{"formula": "HfPdCu", "sg": "I4mm", "xc": "SevenNet-l3i5 (machine-learned potential)", "unit cell volume (Z = 2) [Å³]": 95.77, "volume per atom [Å³]": 15.96}
{"formula": "AlBNP", "sg": "P3m1", "xc": "r2SCAN+rVV10", "unit cell volume [Å³]": 52.65, "number of formula units Z": 1, "volume per atom [Å³]": 13.16}
{"formula": "Hf4PtS6Se4", "sg": "P3m1", "xc": "r2SCAN+D3(BJ)", "cell volume (Z = 1) [Å³]": 341.4, "volume per atom [Å³]": 22.76}
{"formula": "CaLaInGa", "sg": "F-43m", "xc": "r²SCAN", "unit cell volume (Z = 4) [Å³]": 445.3}
{"formula": "InGa2Al3P6", "sg": "P3m1", "xc": "HSE06", "unit cell volume (12 atoms) [Å³]": 254.7, "volume per atom [Å³]": 21.22}
{"formula": "Ge2Bi2Se5", "sg": "Cm", "xc": "PBEsol", "volume of the unit cell (Z = 2) [Å³]": 475.5}
{"formula": "BaCa2Pb", "sg": "Cmcm", "xc": "HSE06", "conventional cell volume [Å³]": 663.3, "number of formula units Z": 4, "volume per atom [Å³]": 41.45}
{"formula": "HfO2 (hafnium oxide)", "sg": "Pca21", "xc": "SevenNet-l3i5 (machine-learned potential)", "conventional cell volume (12 atoms) [Å³]": 135.3}
{"formula": "ZrCu5", "sg": "F-43m", "xc": "r²SCAN", "unit cell volume (Z = 4) [Å³]": 317.8}
{"formula": "MgCd2HgS4", "sg": "Pm", "xc": "r²SCAN", "cell volume (8 atoms) [Å³]": 198.7}
{"formula": "Os3Si", "sg": "Fm-3m", "xc": "PBE", "unit cell volume (16 atoms) [Å³]": 226.5, "volume per atom [Å³]": 14.15}
{"formula": "AuBiAs", "sg": "P213", "xc": "r2SCAN+SOC", "cell volume [Å³]": 288.7, "number of formula units Z": 4}
{"formula": "CePd2In", "sg": "P63/mmc", "xc": "r²SCAN", "unit cell volume [Å³]": 172.1, "number of atoms in the cell": 8, "volume per atom [Å³]": 21.51}
{"formula": "MoCr4Zn", "sg": "F-43m", "xc": "optPBE-vdW", "volume of the conventional unit cell [Å³]": 309.2, "number of formula units Z": 4}
{"formula": "LiNi4Cd", "sg": "F-43m", "xc": "r²SCAN", "unit cell volume [Å³]": 302.9, "number of formula units Z": 4}
{"formula": "K2NaCoF6", "sg": "Immm", "xc": "r2SCAN+U", "cell volume V [Å³]": 280.2, "number of formula units Z": 2, "volume per atom [Å³]": 14.01}
{"formula": "NaEuTiO4", "sg": "Cmcm", "xc": "r²SCAN", "cell volume V (Z = 4) [Å³]": 406.3, "volume per atom [Å³]": 14.51}
{"formula": "NbAuIn", "sg": "P63/mmc", "xc": "HSE06", "unit cell volume [Å³]": 111.9, "number of atoms in the cell": 6, "volume per atom [Å³]": 18.66}
{"formula": "InAl3P4", "sg": "P3m1", "xc": "PBE", "unit cell volume (8 atoms) [Å³]": 177.4}
{"formula": "Fe9Ni2Pt5", "sg": "P4/mmm", "xc": "r²SCAN", "unit cell volume (16 atoms) [Å³]": 209.6, "volume per atom [Å³]": 13.10}
{"formula": "Ti4MoWC4", "sg": "Pm", "xc": "HSE06", "unit cell volume [Å³]": 114.3, "number of atoms in the cell": 10}
{"formula": "RaSrNBr", "sg": "R-3m", "xc": "r2SCAN+rVV10", "volume of the unit cell (hexagonal axes, 24 atoms) [Å³]": 660.7}
{"formula": "Tl2O2ClI", "sg": "Pmm2", "xc": "HSE06+D3(BJ)", "unit cell volume [Å³]": 135.1, "number of atoms in the cell": 6}
{"formula": "Li8Cd3", "sg": "R-3m", "xc": "r²SCAN", "cell volume V (hexagonal axes, Z = 3) [Å³]": 603.6, "volume per atom [Å³]": 18.29}